- Sr7Mg16MnP16 (Cm, monoclinic), element: Mn: a learned potential, harmonic, at constant volume, without any electrons' part, on a structure that the potential relaxed and DFT didn't harmonic heat capacity at 298 K by a learned potential 896 J/(mol K)
- Zr2PTe2 (R-3m): r2SCAN+rVV10 energy above the convex hull 0.0 meV per atom, energy of cohesion 5.39 eV/atom, total density of states (TDOS) at EF 0.34 per eV per atom, band-structure Sommerfeld coefficient γ_band 3.95 mJ/(mol K²), ρ 6.19 g/cm3, formation energy with SOC -1.286 eV/atom
- Mg2Co3Ga (R-3m, rhombohedral): PBEsol+DMFT coefficient of the T-linear term in the electronic heat capacity 96.30 mJ/(mol K²)
- Ca3La2N4 (C2/m, monoclinic): PET-OMat, harmonic, at constant volume, on a structure that the potential relaxed and DFT didn't harmonic heat capacity at 298 K by a learned potential 198.0 J/(mol K)
- ScPdAg2 (I4/mmm, tetragonal): r2SCAN, harmonic ω_upper/ω_lower of the lowest phonon gap (r2SCAN, 1 if none) 1, zero-point energy EZP from r2SCAN phonons 25.4 meV per atom, DFT (r2SCAN) vibrational entropy at T = 298 K 150.4 J/(mol K)
- co-substituted Au5Sn (Cu on 8/20 Au sites, Bi on 1/4 Sn sites): r2SCAN (remark: it fails the test of stability) volume change vs. the unreacted elements -3.65 %, formation energy (E_form) 0.00475 eV/atom, signed distance to the convex hull of competing phases (negative if stable) 0.090 eV/atom
- B2 iron monoaluminide (FeAl), (111)-plane biaxial strain: +1.6%, cell clamped out of plane: PBEsol+DMFT coefficient of the T-linear term in the electronic heat capacity 11.942 mJ/(mol K²)
- BaRhBiSb (P4/nmm, tetragonal): r2SCAN+rVV10 energy above the convex hull 58 meV per atom, energy of cohesion 4.11 eV/atom, total density of states (TDOS) at EF 0.71 per eV per atom, band-structure Sommerfeld coefficient γ_band 6.68 mJ/(mol K²), ρ 7.97 g/cm3, formation energy with SOC -0.768 eV/atom